Computed values

Ti$_{2}$P (Pnma, orthorhombic); DFT-r2SCAN; stiffness matrix element C$_{44}$ 104 GPa; stiffness matrix element C$_{55}$ 62.4 GPa; stiffness matrix element C$_{66}$ 127 GPa